1. TaCu (R-3m): DFT (PBEsol) conventional cell volume (hexagonal axes) 90.48 Å³, number of atoms in the cell 6, volume per atom 15.08 Å³
2. Fe2(SO4)3 (P21/c): r2SCAN+U conventional cell volume 835.0 Å³, number of formula units Z 4, volume per atom 12.28 Å³
3. Au2B (P63/mmc): MS-B86bl conventional cell volume (6 atoms) 84.92 Å³
4. CaLaGe (P-62m): r2SCAN meta-GGA conventional cell volume 261.9 Å³, number of formula units Z 3
5. C13H14FeO5 (P-1): r2SCAN+rVV10 conventional cell volume 621.1 Å³, number of formula units Z 2
6. BiIO6 (R3): r2SCAN+rVV10 conventional cell volume (hexagonal axes) 350.4 Å³, number of formula units Z 3
7. Na2Cu2SeS (P-6m2): r2SCAN+rVV10 conventional cell volume (6 atoms) 110.5 Å³, volume per atom 18.41 Å³
8. Ti (Im-3m): SevenNet-0 (machine-learned potential) conventional cell volume (2 atoms) 34.39 Å³, volume per atom 17.20 Å³
9. Sr2CuS3 (Immm): DFT (PBEsol) conventional cell volume (Z = 2) 273.1 Å³
10. Zr2Pd3Cu4 (C2/m): r2SCAN meta-GGA conventional cell volume 267.5 Å³, number of formula units Z 2, volume per atom 14.86 Å³
11. TiNbFe4 (F-43m): SevenNet-0 (machine-learned potential) conventional cell volume 311.4 Å³, number of formula units Z 4
12. Ti4InAlC2 (P-6m2): DFT (PBEsol) conventional cell volume 113.2 Å³, number of formula units Z 1
13. Hg3ZnTe4 (Pc): WC conventional cell volume 514.6 Å³, number of atoms in the cell 16
14. C6H8Ga2O4 (P-1): rVV10 conventional cell volume 199.5 Å³, number of formula units Z 1
15. Ag3In2Sb2 (P-1): r2SCAN meta-GGA (remark: doubtful: the cells may differ in a second way, such as a distortion that only some of them made, so their differences needn't come from the stated change) conventional cell volume 169.2 Å³, number of formula units Z 1, volume per atom 24.17 Å³
16. zinc-blende AlP (F-43m): DFT (PBE) conventional cell volume (Z = 4) 167.0 Å³, volume per atom 20.88 Å³